Computed values

| compound | symmetry | theory | remark | result |
|---|---|---|---|---|
| barium silver oxide (Ba$_2$AgO$_3$) | Cmcm | G₀W₀@r2SCAN (with r2SCAN's spin-orbit coupling added) | - | theoretical G0W0+SOC direct band gap 2.60 eV; theoretical direct QP gap minus fundamental QP gap (G_0W_0, SOC included) 0.13 eV |
| Sc-Mg-Cu compound Sc$_3$MgCu$_8$ | P3m1 | r2SCAN | - | lightness (L*) 80; a* coordinate in CIELAB color space 3; b* (CIELAB color) 3; colour coordinate C* (CIELAB) 5 |
| junction between BaTiO$_3$ and BaSnO$_3$, strained to SrSnO$_3$ (001) | - | a dielectric-dependent hybrid with spin–orbit coupling | this method failed a lab check: barrier for electrons | ΔE$_c$ (BaSnO$_3$ relative to BaTiO$_3$) -0.472 eV |
| Ge1 H3 Si1 | C2/m | r2SCAN+rVV10 | - | total magnetic moment per atom 0.00 μB per atom |
| rubidium sodium lithium hydride (Rb$_2$NaLi$_3$H$_6$) | C2 | r2SCAN+D3(BJ) | - | E$_{form}$ -0.37 eV atom⁻¹ |
| LaHfZrIr2 | I-4m2 | r2SCAN | - | bare intraband plasma frequency ħω_p 3.56 eV; minimum unscreened plasma energy over polarizations 3.03 eV; lowest plasmon energy 12.66 eV; negative of the ratio of the real to the imaginary part of the permittivity at 633 nm 0.05; solar absorptance α$_s$ (opaque) 46 %; T$_{vis}$ of a 10 nm film 29 % |
| lithium americium oxide (LiAmO$_2$) | Pnma | r2SCAN | - | total magnetic moment per atom 1.50 μB per atom |
| gallium vanadium oxide (GaVO$_4$) | Cmcm | r2SCAN+U+rVV10 | - | mass density 4.52 g/cm^3; energy relative to competing phases -15 meV per atom |
| Nb-Ni-Al compound NbNi$_6$Al | P4/mmm | r2SCAN | - | bulk modulus 216 GPa |
| As1 In4 P3 | I-42m | r2SCAN+rVV10 | - | mass density 4.98 g/cm^3; energy relative to competing phases 2 meV per atom; E$_{coh}$ 3.39 eV atom⁻¹ |
| C23H13Cl2NO | P-1 | r2SCAN+rVV10 | - | mean net atomic charge of C from Bader analysis 0.07 e; mean net atomic charge of H from Bader analysis 0.11 e; mean net atomic charge of O from Bader analysis -1.20 e; mean net atomic charge of N from Bader analysis -1.34 e; mean net atomic charge of Cl from Bader analysis -0.24 e |
| MgAl2ON2HF | P-3m1 | r2SCAN+rVV10 | - | shear modulus 33 GPa; Young's modulus of elasticity 86 GPa |
| Ru-Zn compound RuZn$_{15}$ | P-6m2 | r2SCAN | - | absorption cross section per unit volume of a small sphere in water from 400 to 700 nm 8.5 μm²/μm³; absorption cross section per unit volume of a small sphere in water from 700 to 1350 nm 4.1 μm²/μm³ |
| lanthanum gold nitride (LaAuN) | I4/mmm | HSE06 | - | theoretical direct band gap 0.63 eV; theoretical electronic band gap E$_g$ with SOC included 0.49 eV; theoretical E$_g$^dir (with SOC) 0.57 eV |
| cubic LaSe (100) deposited on defect chalcopyrite ZnIn$_2$Te$_4$ (100) | - | r2SCAN+rVV10 | this method failed a lab check: work of separation | work of separation (WoS) 0.943 J m-2 |
| perovskite HoGaO$_3$ | - | r2SCAN | - | static dielectric constant ε$_0$ 18.4 |